Calculated properties

compound  space group  functional  ωLO,max [cm-1]
V4CaO8  Cm  r²SCAN+U and HSE06  792
SrLaMgRuO6  Pc  r²SCAN and HSE06  741
SrBa2B2S6  C2/m  r²SCAN and r²SCAN+rVV10  888
Fe2GeO5  P-1  r²SCAN+U and HSE06  851
Li5Rb2B7O14  Ama2  r2SCAN  1539
post-aragonite BaCO3  -  r2SCAN  1536
GaInAg2Te4  I-4  r²SCAN and r²SCAN+rVV10  208
TlPO3  P2_1/c  r2SCAN  1296